Calculated properties

Ga4PAsSb2 (space group Pmm2), under uniaxial strain of -0.75% in the [010] direction
functional: vdW-DF3-opt2
minimum optical phonon frequency ω_min at the Γ point (imaginary modes negative): 52.95 cm^-1

ordered PbS0.625Se0.375 (space group Pm), neutral V_Pb defect (site 1 of 8), 32-atom host supercell, chemical potentials taken from the elemental phases
functional: r2SCAN
formation energy E_f: 2.55 eV

ScAgO2 (space group P3m1)
functional: MS-PBEl
average electron effective mass: 0.42 m0

zircon-type hafnium orthosilicate, H_i–La_Hf center
functional: r2SCAN
metastable (0/-1) thermodynamic transition level above the valence band edge: 5.38 eV
metastable (-1/-2) thermodynamic transition level above the valence band edge: 2.87 eV